With r2SCAN+rVV10, we obtain for Be3CoO4 (space group I-42m, tetragonal) a conventional cell volume (16 atoms) of 126.3 Å³.